K₃CePm₂Se₆ (C2/m) by r2SCAN+rVV10 -> total magnetization excluding the 4f moments of promethium 1 μB per formula unit, magnetization μ0M (Pm-4f moments not included) 0.032 T
GeMoO₄ (P2₁3) by DFT-r2SCAN -> atomic volume 16.0 Å³ per atom
Rh₂Ir₅Sn₆Po₂ (P3̄m1) by DFT-r2SCAN -> formation energy from the elements -0.27 eV/atom
ordered Ba₂.₅Sr₀.₅As₂ (Immm) by DFT-HSE06 -> calculated E_gap 0.24 eV
interface between PtSn and GaN(101̄0) by r2SCAN with HSE06 band edges (remark: this method failed its lab check) -> n-type Schottky barrier 1.31 eV, p-type Schottky barrier 1.85 eV
PbS3 (P21/m), (001) surface, ending in Pb over S, from the bulk band edges by DFT-HSE06 -> conduction band minimum below the vacuum level 3.91 eV
Rb₄AgAuP₂ (C2/m) by r2SCAN+rVV10 -> average Bader charge of Rb 0.73 e, average Bader charge of Ag -0.16 e, average Bader charge of Au -0.55 e, average Bader charge of P -1.11 e
K₄Ru₂OBr₁₀ (I4/mmm) by r2SCAN+rVV10 -> K 3p PDOS per atom integrated over occupied states 6.0, K 3p-band center vs. VBM (occupied states) -12.46 eV, Ru 4d PDOS per atom integrated over occupied states 6.4, Ru 4d-band center vs. VBM (occupied states) -2.50 eV, O 2p PDOS per atom integrated over occupied states 4.5, O 2p-band center vs. VBM (occupied states) -6.21 eV
Y3Ni3Cu (Cmcm) by DFT-r2SCAN -> atomic volume 18.4 Å³ per atom
LiMoP2O7 (P21) by r2SCAN+U and HSE06 (remark: signs depend on the cell's orientation) -> piezoelectric tensor component e14 -0.06 C/m², piezoelectric tensor component e16 -0.03 C/m², piezoelectric tensor component e21 -0.10 C/m², piezoelectric tensor component e22 -0.13 C/m², piezoelectric tensor component e23 -0.27 C/m², piezoelectric tensor component e25 0.02 C/m²
Ni₅Sb (Cmmm) by DFT-r2SCAN -> net magnetic moment μ 0.25 μB/atom
Li3BN2 (P42/mnm) by DFT-r2SCAN -> net magnetic moment μ 0.00 μB/atom